Calculated properties

Task: estimate the r²SCAN result for the (001) surface plane of anti-Ruddlesden–Popper Ca4As2O in No. 139.
Answer: surface ionization energy 3.56 eV

Task: estimate the HSE12s result for a (010)-oriented film of Mg5CdS6 (about 11 Å thick ({110} on the underlying cubic axes)).
Answer: ionization energy 5.58 eV

Q: What does TASK give for the (010) surface plane of orthorhombic ordered In0.5Al0.5N in No. 33 (10.0 Å film)?
A: The surface ionization energy is 5.50 eV.

Task: estimate the r²SCAN result for the (100) surface plane of cubic TiV2O7 in No. 205 (O-terminated, with V beneath, from the bulk band edges).
Answer: surface ionization energy 9.05 eV

Q: What does HSE give for the (101) surface plane of orthorhombic Sr3BCNCl2 in No. 62 (terminated by half a layer of Sr, with C, half a layer of Sr and Cl beneath, from the bulk band edges)?
A: The surface ionization energy is 3.43 eV.

Q: What does r²SCAN give for the (001) surface plane of monoclinic Ca4Ru2O9 in No. 14 (O-terminated, with O and O beneath, from the bulk band edges)?
A: The surface ionization energy is 5.50 eV.

Task: estimate the r²SCAN result for the (101) surface of NdBO3 in Pnma (ending in 2 O over Nd, from the bulk band edges) (remark: 4f levels left out).
Answer: surface ionization energy 5.98 eV

Q: What does r²SCAN give for the (100) surface plane of orthorhombic BaSrCu2O4 in No. 38 (SrCuO2-terminated, with BaCuO2 beneath, from the bulk band edges)?
A: The surface ionization energy is 4.09 eV.

Q: What does r²SCAN give for the (100) surface of Cu2HgTiSe4 in P-42m?
A: The surface ionization energy is 5.01 eV.

Q: What does HSE give for the (010) surface plane of orthorhombic V2SiO4 in No. 62 (terminated by half a layer of V, with O beneath, from the bulk band edges)?
A: The surface ionization energy is 4.19 eV.

Q: What does HSE give for the (001) surface of Hg(OH)F in P212121 (ending in Hg over OHF, from the bulk band edges)?
A: The surface ionization energy is 7.35 eV.

Q: What does GGA-PBEsol give for the (11-20) surface plane of trigonal SrFeO6I in No. 149 (5.2 Å film) (remark: not the ground state; doubtful)?
A: The surface ionization energy is 5.55 eV.